DFT results

At the hybrid DFT (HSE06) level, LiInSn2Br6 [R3] shows a calculated minimum direct band gap of 2.35 eV, a calculated electronic band gap E_g with SOC included of 2.22 eV and a calculated minimum direct band gap with spin-orbit coupling of 2.24 eV. At the hybrid DFT (HSE06) level, Bi2P4O13 [C2/c] shows a calculated minimum direct band gap of 6.37 eV, a calculated electronic band gap E_g with SOC included of 5.32 eV and a calculated minimum direct band gap with spin-orbit coupling of 5.34 eV. At the hybrid DFT (HSE06) level, Rb2BeTiSe4 [Fddd] shows a calculated minimum direct band gap of 2.60 eV and a calculated electronic band gap E_g with SOC included of 2.59 eV. At the hybrid DFT (HSE06) level, Rb2NaCrH6 [Fm-3m] shows a calculated minimum direct band gap of 4.58 eV. According to hybrid DFT (HSE06), KVI4 [P-1] has a calculated minimum direct band gap of 1.64 eV and a calculated electronic band gap E_g with SOC included of 1.22 eV. According to hybrid DFT (HSE06), CsKPo2 [P-6m2] has a calculated minimum direct band gap of 1.09 eV, a calculated electronic band gap E_g with SOC included of 0.09 eV and a calculated minimum direct band gap with spin-orbit coupling of 0.68 eV. According to hybrid DFT (HSE06), ZnGaSnAs3 [P2_1] has a calculated minimum direct band gap of 0.81 eV. According to hybrid DFT (HSE06), C4H6O7Sr [P2_1] has a calculated minimum direct band gap of 6.56 eV and a calculated electronic band gap E_g with SOC included of 6.52 eV. According to r2SCAN+U, Rb2Y2NpO6 [C2/m] has a calculated minimum direct band gap of 2.39 eV and a calculated electronic band gap E_g with SOC included of 2.22 eV. According to hybrid DFT (HSE06), Li2CaNb4O8 [P-62m] has a calculated minimum direct band gap of 2.41 eV, a mass density of 5.55 g/cm3 and an E_compound − E_competing phases of 69 meV per atom. At the hybrid DFT (HSE06) level, Y(CO3)F [P-62m] shows a calculated minimum direct band gap of 6.95 eV and a calculated electronic band gap E_g with SOC included of 6.62 eV. According to hybrid DFT (HSE06), Ca2CrTaO6 [P2_1/m] has a calculated minimum direct band gap of 4.14 eV and a calculated electronic band gap E_g with SOC included of 3.95 eV.